Computed values

compound; system; method; remark; structural energy difference ΔE relative to the fcc phase [meV/atom]
hcp lead; initial structure: hcp; r2SCAN; doubtful; 9.36